r2SCAN run on cubic ZnCd3S4 in P-43m (remark: signs depend on the cell's orientation) finished: r41^ion = -1.06 pm/V
r2SCAN run on monoclinic Pu3As2O2 in C2/m finished: N(E_F) with SOC = 0.93 per eV per atom